Within r2SCAN, the 99Ru Mössbauer parameters of NiP<sub>4</sub>Ru (#10) is found to have a chemical isomer shift of Ru relative to ruthenium metal of -0.22 mm/s, a Ru Mössbauer quadrupole coupling constant e²qQ of 1.33 mm/s, a principal component of the electric field gradient at the ruthenium site of 17.2 ×10²¹ V/m² and a η<sub>Q</sub>(Ru) of 0.71.